First-principles data

Crystal & Symmetry & Method & Reflectivity at 450 nm [%] & Reflectivity at 550 nm [%] & Reflectivity at 633 nm [%] & Reflectivity at 650 nm [%] \\
\hline
cubic NiPdCuAl & F$\bar{4}$3m & r2SCAN meta-GGA & 52 & 58 & 55 & 56 \\
orthorhombic Sc$_{12}$Ni$_5$Al & Immm & r2SCAN meta-GGA & 48 & 53 & 56 & 56 \\
Mg2Au9Zn & P4/mmm & r2SCAN meta-GGA & 51 & 58 & 74 & 78 \\
Au5Sb & P-62m & r2SCAN meta-GGA & 59 & 69 & 73 & 74 \\
tetragonal SrLa$_2$Sn$_9$ & P4/mmm & r2SCAN meta-GGA & 69 & 74 & 77 & 77 \\
triclinic Ti$_5$Nb$_2$Mo$_4$ & P$\bar{1}$ & r2SCAN meta-GGA & 54 & 59 & 61 & 62 \\
orthorhombic ScHf$_2$Ni$_4$Si$_4$ & Immm & r2SCAN meta-GGA & 48 & 48 & 50 & 51 \\
orthorhombic Hg$_2$TaF$_6$ & Cmmm & r²SCAN+rVV10 & 36 & 37 & 38 & 38 \\
rhombohedral Mg$_3$Pd$_2$Ga$_2$ & R$\bar{3}$m & r2SCAN meta-GGA & 55 & 55 & 68 & 70 \\
tetragonal NbCo$_9$Al$_2$ & P4/mmm & r2SCAN meta-GGA & 56 & 55 & 58 & 58 \\
tetragonal ordered Ba$_{0.5}$Sr$_{0.5}$FeO$_3$ & P4/mmm & r²SCAN+U & 36 & 27 & 25 & 25 \\
orthorhombic Mg$_3$Rh$_2$Cu$_3$ & Pmmm & r2SCAN meta-GGA & 54 & 56 & 62 & 63 \\
tetragonal SrAu$_9$Al$_2$ & I4$_1$/amd & r2SCAN meta-GGA & 56 & 75 & 82 & 82 \\
Pt8Zn2Al & C2/m & r2SCAN meta-GGA & 60 & 64 & 65 & 65 \\
orthorhombic Mg$_5$In$_6$Al & Immm & r2SCAN meta-GGA & 87 & 86 & 85 & 85 \\
monoclinic LaPd$_2$In$_2$ & P2$_1$/m & r2SCAN meta-GGA & 38 & 56 & 60 & 60 \\